Calculated properties

Formula	Space group	Method	Result
Co2Ni3Ir	Cmmm, no. 65	r2SCAN + SOC	orbital moments (spins along b, Co) 0.067 μB; orbital moments (spins along c, Co) 0.088 μB
ScCo2RhC	P4/mmm, no. 123	r2SCAN + SOC	orbital moments (spins along a, Co) 0.041 μB
Sr2MnSbO6	I4/m	r2SCAN + SOC	orbital moments (spins along c, Mn) -0.027 μB
Sr4Fe3ReO12	Im-3m, no. 229	r2SCAN + SOC	orbital moments (spins along a, Fe) 0.017 μB